Simulation summary

Hg4SSe2Te (P1)
functional: HISS
calculated E_gap (HOMO-LUMO): 0.191 eV

antiperovskite Ti3InN
functional: HSE
calculated E_gap (HOMO-LUMO): 0.000 eV

Sr2CuF6 (Cmce), aluminum incorporated on the copper sublattice, 1 in 4
functional: DD-RSH-CAM
calculated E_gap (HOMO-LUMO): 7.021 eV
net spin magnetisation per cell: 2 Bohr magnetons
largest on-site spin moment: 0.921 Bohr magnetons

Al6C3N2 (R-3m), zinc incorporated on the aluminum sublattice (next to 1 C and 3 N), 1 in 24
functional: HSE
remark: doubtful: a missing or small moment may come from starting with too little spin, or none
calculated E_gap (HOMO-LUMO): 0.000 eV

Nb3Ga2C (P4132), tungsten incorporated on the niobium sublattice, 1 in 12
functional: HSE
calculated E_gap (HOMO-LUMO): 0.000 eV

AgH2SO5 (P-1)
functional: PBE0
calculated E_gap (HOMO-LUMO): 0.598 eV

NaTlCdTe2 (C2/m), neutral lithium interstitial, 30-atom cell
functional: HSE
calculated E_gap (HOMO-LUMO): 0.000 eV

In3GaAs4 (P-4m2)
functional: r²SCAN+D4
calculated E_gap (HOMO-LUMO): 0.162 eV

In2AlP3 (Pm), neutral P interstitial, 24-atom cell
functional: HSE
calculated E_gap (HOMO-LUMO): 0.000 eV

zircon-type HfSiO4, bromine incorporated on the oxygen sublattice, 1 in 24
functional: GW (G0W0@r²SCAN)
calculated E_gap (HOMO-LUMO): 2.914 eV

Cu2HgSnS4 (I-42m), nickel incorporated on the mercury sublattice, 1 in 4
functional: r²SCAN+rVV10
remark: doubtful: the moment doesn't fit the electron count, so bands are partly filled on this k-mesh
calculated E_gap (HOMO-LUMO): 0.000 eV

Co2GeSi (R3)
functional: DFT-LDA
calculated E_gap (HOMO-LUMO): 0.000 eV